DFT (r2SCAN) gives PbRa3O (No. 148) a cell volume per atom of 41.1 Å³ per atom.
DFT (r2SCAN) gives ZnCdPbF6 (No. 163) a cell volume per atom of 15.6 Å³ per atom.